DFT results

At the r2SCAN+rVV10 shifted to the HSE06 gap level, triclinic C18H16O4S2 (space group P-1, No. 2) shows a computed onset energy in excess of the band gap Eg of 0.16 eV, a direct optical absorption onset E_onset at 10 μm⁻¹ of 2.16 eV and a η_max of an ideal 0.5 μm thick solar cell (direct transitions only) of 18.6 %.
According to r2SCAN+rVV10 with HSE06 band edges, interstitial H in W2MoSe2S4 (space group P-6m2) has a (+1/0) donor level above the valence band of 1.42 eV and a (+1/0) donor level below the conduction band of 0.06 eV.